r2SCAN gives NaLiCd2Sb2 (P3m1) a net magnetic moment of 0.00 μB per formula unit. HSE06 gives Ti3SnO8 (#71) a net magnetic moment of 0.00 μB per formula unit. r2SCAN gives CoNb3S6 (#182) a net magnetic moment of 0.00 μB per formula unit. r2SCAN predicts that MnInGaO4 (#160) has a net magnetic moment of 0.00 μB per formula unit. r2SCAN gives Mn3GeC (#221) a net magnetic moment of 0.00 μB per formula unit. PBEsol+SOC gives VSnPtSe6 (Cm) (remark: another spin order may be lower) a net magnetic moment of 1.31 μB per formula unit. r2SCAN predicts that Mn2RhCu (Pmm2) has a net magnetic moment of 0.02 μB per formula unit. r2SCAN gives KSrBi2 (#123) a net magnetic moment of 0.00 μB per formula unit. GAM predicts that SrVO2H (#123) has a net magnetic moment of 0.00 μB per formula unit. MS-B86bl predicts that NbMn4In (#216) (remark: other calculations of this phase find no net moment) has a net magnetic moment of 4.12 μB per formula unit. r2SCAN gives LaTiSbO6 (#149) a net magnetic moment of 0.00 μB per formula unit. r²SCAN+rVV10 gives zincblende indium monoarsenide a net magnetic moment of 0.00 μB per formula unit. r2SCAN predicts that Sr4Fe2O7 (#12) has a net magnetic moment of 0.00 μB per formula unit. r2SCAN predicts that Ag6Al2Si2O9 (#1) has a net magnetic moment of 0.00 μB per formula unit. PBEsol gives HfCoPdIn (#216) (remark: doubtful; another spin order may be lower) a net magnetic moment of 0.67 μB per formula unit. HSEsol gives CsTlTiO3 (#4) a net magnetic moment of 0.00 μB per formula unit. HSE06 predicts that TaFeIr2 (#119) (remark: not the ground state) has a net magnetic moment of 3.48 μB per formula unit. rev-vdW-DF2 gives Cs2HgF4 (#139) a net magnetic moment of 0.00 μB per formula unit. r2SCAN predicts that holmium orthoniobate (#15) (remark: 4f moments left out) has a net magnetic moment of 0.00 μB per formula unit. r2SCAN gives ScCoAl5 (P4/mmm) a net magnetic moment of 0.00 μB per formula unit. RPBE predicts that monoclinic CuF2 (P21/c) (remark: in its own antiferromagnetic order) has a net magnetic moment of 0.00 μB per formula unit. PBE gives lanarkite-type lead oxymolybdate a net magnetic moment of 0.00 μB per formula unit. PBE gives GaNb4S8 (F-43m) a net magnetic moment of 0.00 μB per formula unit. HSE06 predicts that Ca2Cu2HfS5 (#12) has a net magnetic moment of 0.00 μB per formula unit.